DFT results

Compound	Symmetry	Functional	Remark	Result
MoF5	C2/m	RPBE	it relaxed far from the starting structure	unit-cell volume 1054 Å³; number of formula units Z 8
TaLaBa2O6	R-3	BLYP	-	unit-cell volume (hexagonal axes) 513.2 Å³; number of formula units Z 3
Pt2GdHoGe4	C2/m	PBE+U	-	unit-cell volume 633.6 Å³; number of atoms in the cell 32
VZn3	Pm-3m	PBE	-	unit-cell volume (Z = 1) 55.60 Å³